Calculated properties

SevenNet-0 (machine-learned potential) gives ScNaTe2 in R3m a bulk modulus B_0 of 26 GPa. DFT (r2SCAN) predicts that RbMgAlH6 in Imma has a ⟨V_Bader⟩(Rb) of 27.6 Å3, a ⟨V_Bader⟩(Mg) of 5.8 Å3, a ⟨V_Bader⟩(Al) of 4.5 Å3 and a ⟨V_Bader⟩(H) of 11.9 Å3. DFT (r2SCAN) gives NiInNbS3 in Cmcm a shear elastic modulus of 28.7 GPa, an E-modulus of 71.6 GPa, a Poisson ratio of 0.25, a ρ of 5.39 g/cm3, a bulk modulus under hydrostatic loading of 40.5 GPa and a universal anisotropy index A^U of 3.5. DFT (r2SCAN) predicts that the (110) Ba2CoMoO6 surface in Fm-3m has a surface energy σ of 0.93 J/m2.